Computed values

Compound & Space group & Theory & Band gap pressure coefficient [meV/GPa] & Computed ∂E$_g$/∂(ln V) [eV] & Computed slope of the minimum direct gap vs. ln(V/V$_0$) [eV] & Bulk modulus B [GPa] \\
\hline
Ag$_2$HfRb$_2$Te$_4$ & C222 & r2SCAN+rVV10 & -116 & 2.67 & 1.81 & 23.1 \\
C$_2$H$_{18}$F$_6$N$_8$O$_2$Si & P$\bar{1}$ & r2SCAN+rVV10 & 96.0 & -1.97 & -2.57 & 20.5 \\